Within DFT-r2SCAN, LuRh2PtB (space group P4/mmm) is found to have a volume of the conventional unit cell (5 atoms) of 72.78 Å³.